DFT results

Task: estimate the r2SCAN+U result for Tutton salt Tl<sub>2</sub>Mn(SeO<sub>4</sub>)<sub>2</sub>·6H<sub>2</sub>O.
Answer: C<sub>46</sub> 0.5 GPa

Q: What does r2SCAN+U give for monoclinic NiZnNa<sub>2</sub>F<sub>6</sub> [P2<sub>1</sub>/c]?
A: The largest local spin moment inside an integration sphere is 1.75 μ_B, the avg. spin splitting (VBM − 1 eV to VBM) is 0.009 eV, the mean spin-splitting energy over the first 1 eV of the unoccupied bands is 0.003 eV and the altermagnetic stabilisation energy, min E<sub>other</sub> − min E<sub>AM</sub> is -0.1 meV per magnetic atom.

Task: estimate the r²SCAN result for interstitial Pd (Pd<sub>i</sub>) diffusion in zinc-blende GaAs [F-43m] (neutral charge state).
Answer: migration barrier for 3D percolation 0.11 eV

Task: estimate the r2SCAN + spin-orbit coupling result for mobile electrons in tetragonal ZnCdO<sub>2</sub> [P-4m2] (remark: The undoped crystal's own electrons and holes change the coefficient by 10 μV/K or more up to 10¹⁸ per cm³ at 600 K and up to 10¹⁹ at 900 K, and the second set's often at heavier doping and lower temperature too. Those values hang on the gap, and on giving electrons and holes the same relaxation time. r2SCAN usually makes a gap too narrow. HSE06 gives these bands a gap of 1.44 eV).
Answer: highest power factor normalised by the relaxation time at 300 K 1.1 ×10¹⁰ W/(m K² s), highest power factor normalised by the relaxation time at 600 K 3.3 ×10¹⁰ W/(m K² s) and highest power factor normalised by the relaxation time at 900 K 6.4 ×10¹⁰ W/(m K² s)

Task: estimate the r²SCAN result for cubic Al<sub>12</sub>Mg<sub>16</sub>Sc [I-43m].
Answer: bulk modulus B 56 GPa

Task: estimate the r²SCAN result for Nb<sub>2</sub>CS MAX phase.
Answer: phonon cutoff frequency 646 1/cm, average phonon wavenumber 296 1/cm, Debye temperature from the mean lattice vibrational frequency 567 K, largest phonon band gap 141 1/cm, ZPE 55.0 meV per atom and gravimetric heat capacity at constant volume (298 K) 0.357 J g⁻¹ K⁻¹

Task: estimate the GGA-PBEsol result for orthorhombic OsNaO<sub>3</sub>(001) surface [Pnma] (10.6 Å thick film).
Answer: γ<sub>surf</sub> 1.2 J/m2

Q: What does r2SCAN+rVV10 with HSE06 band edges give for a W<sub>Nb</sub> center in cubic NbAu<sub>3</sub>Te<sub>4</sub> [P-43m]?
A: The unpaired electron count at charge +1 is 0.00 and the unpaired electron count at charge 0 is 1.

Task: estimate the HSE06 + spin-orbit coupling result for orthorhombic MgCaGe [Pnma].
Answer: intrinsic σ/τ along c at 600 K 0.39 ×10¹⁸ per Ω m s and intrinsic σ/τ along c at 900 K 1.7 ×10¹⁸ per Ω m s

Q: What does r²SCAN give for tetragonal SnCuAg<sub>2</sub>S<sub>4</sub> [I-4]?
A: The imaginary part of the interband dielectric function at 3 eV is 2.6 and the imaginary part of the interband dielectric function at 5 eV is 6.7.

Q: What does r²SCAN give for tetragonal Ga<sub>5</sub>PdSc [P4/mmm]?
A: The Ga 4p orbital occupancy per atom is 2.0 and the normalized first moment of the occupied Ga 4p projected density of states about E<sub>F</sub> is -4.02 eV.

Task: estimate the r²SCAN result for orthorhombic Pd<sub>2</sub>Nb [Immm] (external pressure of 6 GPa).
Answer: lowest Γ-point phonon frequency excluding acoustic modes (imaginary reported as negative) 140.6 1/cm

Task: estimate the r²SCAN result for monoclinic SrGeO<sub>3</sub> [P2<sub>1</sub>/c].
Answer: Ge 4s orbital occupancy per atom 0.6, centroid of the occupied Ge 4s PDOS (E<sub>VBM</sub> = 0) -6.53 eV, Ge 4p orbital occupancy per atom 1.0, centroid of the occupied Ge 4p PDOS (E<sub>VBM</sub> = 0) -3.53 eV, O 2p orbital occupancy per atom 5.1 and centroid of the occupied O 2p PDOS (E<sub>VBM</sub> = 0) -1.72 eV

Task: estimate the r²SCAN result for tetragonal Ga<sub>4</sub>Pd<sub>3</sub>Ca<sub>2</sub>Ge [P-4m2].
Answer: width of the photon-energy range with hyperbolic dispersion 0.00 eV and mean imaginary dielectric constant ε₂ due to interband transitions at wavelengths of 800 to 2500 nm 43

Q: What does r²SCAN give for LaNbPO [P4/nmm]?
A: The nearest-neighbour bond length d(La–O) is 2.37 Å and the nearest-neighbour bond length d(Nb–P) is 2.57 Å.

Task: estimate the r2SCAN+U shifted to the HSE06 gap result for tetragonal Cr<sub>2</sub>Ba<sub>2</sub>RbF<sub>11</sub> [I4/mmm].
Answer: RI at 589 nm (polarization ⊥ c) 1.50 and index of refraction along c at a wavelength of 589 nm 1.49